First-principles data

BiHO6Se2 (#36), p-type carriers
functional: r²SCAN + spin-orbit coupling
S (900 K, doping 1e+18 cm⁻³): 783 μV/K
S (900 K, doping 1e+19 cm⁻³): 585 μV/K
S (900 K, doping 1e+20 cm⁻³): 387 μV/K
S (900 K, doping 1e+21 cm⁻³): 194 μV/K